Simulation summary

crystal  symmetry  system  functional  bulk modulus [GPa]
potassium gold oxide KAuO  No. 139  -  r2SCAN  35
lithium cadmium tin telluride Li2Cd29Sn2Te32  No. 115  -  r2SCAN  38
Ag6InBr12  R-3  -  r2SCAN+rVV10  29
cobalt nickel boride Co3Ni4B3  No. 186  -  PBEsol  259
intermetallic Ca4TlPb3  No. 139  -  r2SCAN  37
zirconium indium gallium carbide Zr4InGaC2  No. 187  -  r2SCAN  132
YTaC2  R-3m  -  r2SCAN  221
Ag2SiTe3  No. 36  -  SevenNet-0 (machine-learned potential)  37
barium silver vanadium sulfide BaAg2VS4  No. 23  -  r2SCAN  40
intermetallic YAg4Au  No. 216  -  r2SCAN  102
Sc2Ni2In  P4/mbm  -  r2SCAN  107
HfNbCr4  F-43m  -  r2SCAN  223
rubidium lithium telluride RbLiTe  No. 187  -  PET-OMat-S+D3(BJ) (machine-learned potential)  19
Sc8P3OS4  No. 166  -  r2SCAN  107
calcium lanthanum palladium phosphide CaLaPd5P2  No. 123  -  r2SCAN  120
intermetallic Cu2Zn3Al  No. 70  -  r2SCAN  118
strontium manganese oxide Sr4Mn3O10  No. 64  -  r2SCAN+U  116
barium scandium zirconium oxide Ba2ScZrO6  No. 225  -  SevenNet-l3i5 (machine-learned potential)  132
yttrium palladium germanide YPd2Ge2  No. 129  -  r2SCAN  126
cesium rubidium scandium fluoride Cs2RbScF6  No. 225  -  r2SCAN  36
titanium selenide Ti3Se7  No. 2  -  r2SCAN+rVV10  45
Cs2RbFe(CN)6  No. 14  -  r2SCAN  15
LuSi3O  P-3m1  -  r2SCAN+rVV10  111
intermetallic WMg6  No. 225  -  PET-OMat-S (machine-learned potential)  51
AuCrSe2  R-3m  -  r2SCAN  70
rhodium telluride Rh2Te3  No. 167  -  r2SCAN  105
YNi3Al2  P6/mmm  -  r2SCAN  136
CuSeO4  C2221  -  r2SCAN  27
Ce2Rh3Al  R-3m  on the lattice of La2Rh3Al  PBEsol  105
intermetallic LuNb2Al4  No. 139  -  PBEsol  121
YZnGa2Al  I-4m2  -  r2SCAN  86
intermetallic BaMg8Al4  No. 139  -  r2SCAN  46